| compound | symmetry | theory | remark | result |
|---|---|---|---|---|
| ZrW₃O₈ | P1 | PET-OMat-S (machine-learned potential) | doubtful: it relaxed to a cell whose proportions differ from the given one's by over 8% | unit cell volume (Z = 1) 140.5 Å³ |
| CoMn | R-3m | PET-OMat-S (machine-learned potential) | - | unit cell volume (hexagonal axes) 62.28 Å³; number of atoms in the cell 6 |
| carbon | Fd-3m | PW91 | - | unit cell volume 45.58 Å³; number of atoms in the cell 8 |
| Mn₂AuZn | P4/mmm | MACE-MPA-0 (machine-learned potential) | - | unit cell volume 61.57 Å³; number of formula units Z 1 |
| Pd₂SbTe | P-6m2 | r²SCAN | - | unit cell volume 85.04 Å³; number of formula units Z 1 |
| Ge₂STe | Cm | PBE | - | unit cell volume 196.5 Å³; number of formula units Z 2 |
| SrCuMnSe3 | Cmcm | r²SCAN | - | unit cell volume (Z = 4) 524.6 Å³; volume per atom 21.86 Å³ |
| rock-salt GeC | Fm-3m | GFN1-xTB (tight binding) | - | unit cell volume 84.84 Å³; number of formula units Z 4 |
| wurtzite boron nitride | - | rev-vdW-DF2 | - | unit cell volume 23.80 Å³; number of atoms in the cell 4 |
| CdPbTa₂O₇ | Imma | PBEsol | - | unit cell volume (44 atoms) 586.5 Å³ |
| SeI₂O₆ | C2/c | r2SCAN+rVV10 | - | unit cell volume (Z = 4) 600.8 Å³ |
| IrNi3CuAl5 | P4mm | r²SCAN | - | unit cell volume 123.3 Å³; number of formula units Z 1 |
| SrIn2Al2 | Imm2 | SevenNet-l3i5 (machine-learned potential) | - | unit cell volume (Z = 2) 258.5 Å³ |
| mercury(II) sulfide | P3₁21 | PET-OMAD-S (machine-learned potential) | - | unit cell volume (6 atoms) 122.3 Å³ |
| Ca₃Ag₃As₂P | P-62c | PBEsol | - | unit cell volume 362.3 Å³; number of formula units Z 2 |
| In₂Ga₂AlAs₄P | Cm | PBEsol | - | unit cell volume 484.4 Å³; number of formula units Z 2; volume per atom 24.22 Å³ |
| Hf₅O₂ | C2/c | r2SCAN+rVV10 | - | unit cell volume 453.0 Å³; number of atoms in the cell 28 |
| Cs₂Ag₂SnTe₂S₂ | C2/c | r2SCAN+rVV10 | - | unit cell volume 1165 Å³; number of formula units Z 4; volume per atom 32.36 Å³ |
| BeHgZn3S5 | R3m | r²SCAN | - | unit cell volume (hexagonal axes) 590.7 Å³; number of atoms in the cell 30; volume per atom 19.69 Å³ |
| Ra3SrSe4 | Cmmm | r²SCAN | - | unit cell volume 605.2 Å³; number of formula units Z 2 |
| Th₂ScNi₂ | P4/mbm | r²SCAN | - | unit cell volume (Z = 2) 214.7 Å³ |
| ZrPtGa₂ | Cmcm | r²SCAN | - | unit cell volume 268.8 Å³; number of formula units Z 4 |
| Ba₂AsAt | R-3m | r2SCAN+rVV10 | - | unit cell volume (hexagonal axes, 12 atoms) 509.8 Å³ |
| Al2SbAs | R3m | MACE-MPA-0 (machine-learned potential) | - | unit cell volume (hexagonal axes) 633.6 Å³; number of formula units Z 6; volume per atom 26.40 Å³ |
| MoRuN₂ | Cmc2₁ | PBE | - | unit cell volume (Z = 8) 322.2 Å³ |
| Ba₂TiVS₆ | P-3m1 | PBEsol | - | unit cell volume 214.2 Å³; number of formula units Z 1; volume per atom 21.42 Å³ |
| Pt₃Mg₃ZnSn | Pmm2 | LDA | - | unit cell volume 129.4 Å³; number of formula units Z 1; volume per atom 16.17 Å³ |
| Ta2RuFe | P4/mmm | PBEsol | - | unit cell volume (Z = 1) 59.14 Å³; volume per atom 14.79 Å³ |
| Cs2NaP3O9 | R3 | r²SCAN | - | unit cell volume (hexagonal axes, 45 atoms) 783.5 Å³ |
| VWFe6 | P-6m2 | r²SCAN | - | unit cell volume (Z = 1) 99.44 Å³ |
| GaAl₆Sb₇ | P6₃ | r2SCAN+rVV10 | - | unit cell volume 814.0 Å³; number of formula units Z 2 |
| K₂Li₂MgZnTe₄ | Cm | r²SCAN | - | unit cell volume 610.7 Å³; number of atoms in the cell 20 |